{"compound": "Fe2Co2PdNi3", "space_group": "Pmm2", "method": "MACE-MPA-0 (machine-learned potential)", "cell volume V [Å³]": 95.32, "number of formula units Z": 1, "volume per atom [Å³]": 11.92}